DFT results

crystal, space group, case, theory, remark, result
Ag2Al2Te3S, C2, -, r2SCAN+rVV10, -, bulk modulus B 52 GPa
TaNb2ReS8, P-6m2, -, rev-vdW-DF2, -, DOS within ~0.4 eV of EF 0.647 states/eV per atom
CrSb2F12, P-1, -, r2SCAN+U+rVV10 shifted to the HSE06 gap, -, theoretical excess of the optical onset over the energy gap 0.19 eV; threshold energy for direct absorption of 10 per micrometer 7.49 eV; direct-transition absorption coefficient α(589 nm) 0.00 per μm; theoretical maximum power conversion efficiency of a 0.5 μm thick solar cell from direct absorption 6.1 %
MgTi2O2(PO4)2, P2_1/c, -, r2SCAN meta-GGA, -, mh* (5° from a) 2.0 m_0; effective mass of holes at 5° to the ab-plane normal 5.7 m_0; mh* (∥ b) 5.9 m_0
"largely disordered RuY gate on amorphous ZrO2, with 7 O/nm² at the interface", -, -, r2SCAN meta-GGA, a learned potential made the glass, "Φm,vac (separated metal slab) 3.227 eV"
CuAsSe4, C2/m, +3.6% shear strain between [100] and [010], PBEsol+DMFT, -, largest long-lived d-shell local moment in the paramagnetic state 0.013 μB; maximum instantaneous local moment of a d shell 0.472 μB; mass enhancement factor 1.004
Ag2CoAl3, P4/mmm, -, HISS, -, magnetic moment per atom 0.2 Bohr magnetons per atom
Sr2YMg9, R-3m, -, r2SCAN meta-GGA, -, volume 28 Å³ per atom
hydrogen sulfide, Pbcm, -, DD-r2SCANH, -, Eg^dir − Eg (DD-r2SCANH) 0.06 eV
BaCaAgAu, Amm2, -, r2SCAN meta-GGA, -, interband contribution to ε2 at 3 eV 4.6; interband contribution to ε2 at 5 eV 4.6
proustite (silver thioarsenite), -, -, HSE06+SOC, -, a-axis electrical conductivity per relaxation time σ/τ of the undoped material at 900 K 6e-05 ×10¹⁸ per Ω m s; σcc/τ at zero doping and T = 900 K 3.6e-05 ×10¹⁸ per Ω m s
Cs2RbScF6, I4/m, -, r2SCAN shifted to the HSE06 gap, -, threshold energy for direct absorption of 1 per micrometer 9.01 eV; theoretical excess of the optical onset over the energy gap 0.21 eV; threshold energy for direct absorption of 10 per micrometer 9.31 eV; direct-transition absorption coefficient α(589 nm) 0.00 per μm; theoretical maximum power conversion efficiency of a 0.5 μm thick solar cell from direct absorption 0.0 %
Pd3Sn7, Im-3m, -, DFT (PBEsol), -, ΔHf -0.3 eV atom⁻¹
C14H9F3N3, P-1, -, r2SCAN+rVV10, -, volume 10 Å³ per atom
cesium thiocyanate, Pnma, hydrogen interstitial defect, DD-RSH-CAM, -, (0/+1) CTL above the VBM 3.79 eV; (0/+1) CTL below the CBM 3.52 eV; (-1/0) CTL above the VBM 4.08 eV; (-1/0) CTL below the CBM 3.23 eV
"tetragonal BaTiO3(100) covered by hexagonal SrPd5(10-10), lattice match 2", -, -, r2SCAN+rVV10, -, shortest distance across the interface 2.13 Å; potential step due to the interface dipole -1.29 eV